DFT results

BrPb2Sb (R-3m, #166) | r²SCAN+rVV10 | net moment per formula unit: 0.00 μB